1. Sb2ScY (space group R-3m, No. 166): HSE06 computed energy gap including spin-orbit interaction 0.00 eV
2. GeHfS (space group P4/nmm, No. 129): r2SCAN computed energy gap including spin-orbit interaction 0.00 eV
3. Hf3V8Zr (space group P3m1, No. 156): r2SCAN computed energy gap including spin-orbit interaction 0.00 eV
4. AuTaZn2 (space group P4/mmm, No. 123): r2SCAN computed energy gap including spin-orbit interaction 0.00 eV
5. TiNb2Ir5 (space group Pbam): r2SCAN computed energy gap including spin-orbit interaction 0.00 eV
6. CeSbN (space group P4/nmm): HSE06 computed energy gap including spin-orbit interaction 0.00 eV
7. Co2Sc3Sn3 (space group Cmcm, No. 63): r2SCAN computed energy gap including spin-orbit interaction 0.00 eV
8. Li4PtCdPb2 (space group P-4m2): r2SCAN computed energy gap including spin-orbit interaction 0.00 eV
9. F12H6PbZn (space group R-3, No. 148): HSE06 computed energy gap including spin-orbit interaction 5.76 eV
10. Au3Ba2Sb4Sc (space group P-4m2, No. 115): r2SCAN+rVV10 computed energy gap including spin-orbit interaction 0.00 eV
11. BaSr2SbN (space group P4/mmm): r2SCAN+rVV10 computed energy gap including spin-orbit interaction 0.00 eV
12. PtTe5 (space group C2/m, No. 12): HSE06 computed energy gap including spin-orbit interaction 0.00 eV
13. CoNiPt (space group I4mm, No. 107): r2SCAN computed energy gap including spin-orbit interaction 0.00 eV
14. AlTa2 (space group I41/amd, No. 141): r2SCAN computed energy gap including spin-orbit interaction 0.00 eV; vs experiment: AlTa2 (P42/mnm): band gap = 0 eV (metallic, no gap)
15. AgTe3 (space group Im-3m, No. 229): r2SCAN+rVV10 computed energy gap including spin-orbit interaction 0.00 eV; vs experiment: AgTe3 (phase not stated): band gap = 0 eV (a metal, no gap)
16. InPt3Sn4Sr2 (space group P-4m2, No. 115): r2SCAN computed energy gap including spin-orbit interaction 0.00 eV